Calculated properties

monoclinic CaNb2O6 (calcium metaniobate) in C2/m, (010)-oriented surface, outermost layer CaNb2O6, subsurface CaNb2O6, from the bulk band edges | HSE06 hybrid DFT | E_vac − E_CBM 2.61 eV
monoclinic Na6(PO4)2·H2O in C2/c, (001)-oriented surface, outermost layer O, subsurface Na, from the bulk band edges | HSE06 hybrid DFT | E_vac − E_CBM 0.05 eV
orthorhombic La2NCl3 in Ibam, (010)-oriented surface, outermost layer Cl, subsurface La, from the bulk band edges | r2SCAN meta-GGA | E_vac − E_CBM 2.67 eV
monoclinic Cu2TiS3 in C2/m, (40-1)-oriented surface, outermost layer CuS, subsurface S, from the bulk band edges | r2SCAN meta-GGA | E_vac − E_CBM 4.83 eV
orthorhombic Mn2GeO4 (manganese orthogermanate) in Pbam, (010)-oriented surface, thickness t = 13.9 Å | HSE06 hybrid DFT (remark: not the ground state) | E_vac − E_CBM 3.20 eV
piemontite (Ca2MnAl2Si3O12(OH)), (100)-oriented surface, outermost layer Ca, subsurface O, O and O, from the bulk band edges | HSE06 hybrid DFT | E_vac − E_CBM 2.74 eV
cubic Rb2LiDyBr6 in Fm-3m, (100)-oriented surface, outermost layer half a plane of Rb2Br2, subsurface LiDyBr4, from the bulk band edges | HSE06 hybrid DFT (remark: 4f levels left out) | E_vac − E_CBM 1.29 eV
tetragonal BaDy2PdO5 in P4/mbm, (101)-oriented surface, outermost layer Dy, subsurface 2 O, from the bulk band edges | r2SCAN meta-GGA (remark: 4f levels left out) | E_vac − E_CBM 1.72 eV
NbOBr2 (niobium oxide dibromide), Nb-site Sb in a sheet, substituted fraction x = 1/8 | DFT-LDA | E_vac − E_CBM 5.09 eV
stannite copper magnesium tin sulfide, (001)-oriented surface, outermost layer half a plane of Cu, subsurface 2 S, from the bulk band edges | r2SCAN meta-GGA | E_vac − E_CBM 4.41 eV
tetragonal Hf3ZrO8 in I-42m, (112)-oriented surface, outermost layer 2 O, subsurface 2 O and Hf3Zr, from the bulk band edges | r2SCAN meta-GGA | E_vac − E_CBM 2.52 eV
Hf2TiSe6, two-dimensional structure | DFT (PBEsol) | E_vac − E_CBM 5.34 eV